{"formula": "triclinic Sn₃As₂SeS₅", "sg": "P1, triclinic", "case": "-0.5% (010) biaxial strain", "xc": "PET-OMAD-S (machine-learned potential)", "lowest optical phonon frequency at Γ (imaginary shown as negative) [cm^-1]": 44.61}
{"formula": "tetragonal K₂Ca₂SbBi", "sg": "P4mm, tetragonal", "xc": "PBEsol", "lowest optical phonon frequency at Γ (imaginary shown as negative) [cm^-1]": 51.69, "average high-frequency dielectric constant": 6.663, "directionally averaged long-wavelength refractive index": 2.581}